When cubic NbCo₂Cu in Fm-3m, cubic is calculated with GGA-PBEsol, the volume of the unit cell (Z = 4) is 192.4 Å³.
When Co2MgSi in Fm-3m is calculated with LDA, the volume of the unit cell is 173.5 Å³ and the number of formula units Z is 4.
When monoclinic Ga₃As₂Sb in Cm, monoclinic is calculated with r²SCAN, the volume of the unit cell (Z = 4) is 593.7 Å³.
When tetragonal MgZr₂Mo in P4/mmm, tetragonal is calculated with r²SCAN, the volume of the unit cell is 82.49 Å³ and the number of formula units Z is 1.
We ran GGA-PBEsol on Ga4Al2As3Sb3 in P3m1 and found that its volume of the unit cell (12 atoms) is 309.5 Å³.
When monoclinic PbZn₂N₂ in P2/m, monoclinic is calculated with GGA-PBEsol, the volume of the unit cell is 72.17 Å³ and the number of atoms in the cell is 5.
We ran r²SCAN+D3(BJ) on monoclinic Ca₂VAsO₇ in Cm, monoclinic and found that its volume of the unit cell (Z = 2) is 316.6 Å³.
We ran RPBE on galena (PbS) in Fm-3m and found that its volume of the unit cell is 223.9 Å³ and its number of formula units Z is 4.